Calculated properties

r2SCAN meta-GGA gives diffusion of interstitial zirconium in diamond-cubic carbon (net charge 0) (remark: r2SCAN's barrier changed by +0.37 eV from the smaller supercell to the larger, so it may not be converged in the cell's size) a 3D migration barrier of 3.29 eV.

HSE06 hybrid DFT gives diffusion of interstitial gold in zinc blende boron arsenide (singly positive) a 3D migration barrier of 0.74 eV.

r2SCAN meta-GGA predicts that K migration by the interstitial mechanism in YF3 in Pnma (orthorhombic, charge +1) has a barrier to migration in the [0 1 0] direction of 0.54 eV and an upper-bound migration barrier for 3D percolation of 1.40 eV.

r2SCAN meta-GGA predicts that diffusion of interstitial copper in bixbyite scandium oxide (doubly positive, unpaired electrons: 1) has a 3D migration barrier of 0.68 eV.